Simulation summary

[AM05] La5YO9 (P3m1): cell volume V (Z = 1) = 235.9 Å³
[DFT-r2SCAN] Ni8CdZn2Si13 (F-43m): unit cell volume (Z = 4) = 1290 Å³